Calculated properties

Formula & Space group & Method & Result \\
\hline
SrTeWO6 & P3 & PET-OMat-S (machine-learned potential) & unit-cell volume (Z = 1) 142.2 Å³ \\
Al₇Cu₃Co₂Ru₂ & P4mm & PET-OMat-S (machine-learned potential) & unit-cell volume 180.7 Å³; number of formula units Z 1; volume per atom 12.91 Å³ \\
MgCaB₈ & Pmn2₁ & DFT (PBE) & unit-cell volume 188.5 Å³; number of formula units Z 2; volume per atom 9.423 Å³ \\
Al₅Cu₄Ir & P4/mmm & r²SCAN+rVV10 & unit-cell volume (Z = 1) 129.8 Å³ \\
TiNa₂TeO₆ & R-3 & r2SCAN meta-GGA & unit-cell volume (hexagonal axes, Z = 3) 329.7 Å³ \\
GaIn₃N₂As₂ & Pmm2 & r2SCAN meta-GGA & unit-cell volume 160.6 Å³; number of formula units Z 1 \\
Rh₄VNb₂LiSb₃Te & P-42m & r2SCAN meta-GGA & unit-cell volume 231.8 Å³; number of atoms in the cell 12; volume per atom 19.32 Å³ \\
BiLuF₆ & P312 & HSE06 hybrid DFT & unit-cell volume 204.3 Å³; number of formula units Z 1 \\